Simulation summary

RaOs2O6 (P-1)
functional: HSE06 hybrid DFT
unit cell volume: 232.6 Å³
number of atoms in the cell: 18
volume per atom: 12.92 Å³